Computed values

PET-OMAD-S (machine-learned potential) predicts that Sc4AsS4 (C2/m, No. 12) has a bulk modulus of 68 GPa.
DFT (PBEsol) predicts that YPd2Zn3 (P6/mmm) has a bulk modulus of 121 GPa.
DFT (r2SCAN) predicts that Ca2Sc3O6 (C2/m, No. 12) has a bulk modulus of 134 GPa.
DFT (r2SCAN) predicts that UAm6O12 (R-3, No. 148) has a bulk modulus of 148 GPa.
DFT (r2SCAN) predicts that Ca3MgPd2 (Immm, No. 71) has a bulk modulus of 43 GPa.
DFT (PBEsol) predicts that Ca2VInAl2S8 (P-42m, No. 111) has a bulk modulus of 41 GPa.
DFT (PBEsol) gives Sc4ZrN4 (I4/m, No. 87) a bulk modulus of 179 GPa.
DFT (r2SCAN) gives MgZrAu2 (Fm-3m, No. 225) a bulk modulus of 127 GPa.
DFT (r2SCAN) predicts that V5Te4 (C2/m, No. 12) has a bulk modulus of 52 GPa.
DFT (r2SCAN) gives Cr2Rh (Fd-3m) a bulk modulus of 271 GPa.
DFT (r2SCAN) gives MnPt3 (I4/mmm, No. 139) a bulk modulus of 219 GPa.
MACE-MPA-0 (machine-learned potential) gives Fe2PtNi9 (P4/mmm, No. 123) a bulk modulus of 212 GPa.
DFT (r2SCAN) gives Ba2CuZn2P3 (P63/mmc) a bulk modulus of 64 GPa.
DFT (r2SCAN) gives ScAlSi2 (P-3m1, No. 164) (in the YAlSi2 lattice) a bulk modulus of 57 GPa.
MACE-MPA-0+D3(BJ) (machine-learned potential) gives AgAlSnS4 (I-4, No. 82) a bulk modulus of 37 GPa.
DFT (r2SCAN) gives LiAsTeO6 (P-31c) a bulk modulus of 83 GPa.